DFT results

Compound; Space group; Functional; Computed width of the forbidden gap in the insulating spin sub-band [eV]
Ce2K2S6Ti; C2/m; r2SCAN+rVV10; 2.02
Cl2Pu; P-3m1; r2SCAN+rVV10; 5.10
F9RbV3; P6/mmm; r2SCAN+U; 7.04
quadruple perovskite CeCu3Mn4O12; -; r2SCAN+U; 0.94